Simulation summary

formula & space group & method & net moment [μB per atom] \\
\hline
KGeBrCl$_2$ & Pna2$_1$ & r²SCAN & 0.00 \\